{"compound": "Ag2HgGeSe3S", "space_group": "No. 8", "system": "hole carriers", "method": "HSE06 with spin–orbit coupling", "maximum S²σ/τ at 300 K [×10¹⁰ W/(m K² s)]": 14, "maximum S²σ/τ at 600 K [×10¹⁰ W/(m K² s)]": 39, "maximum S²σ/τ at 900 K [×10¹⁰ W/(m K² s)]": 59}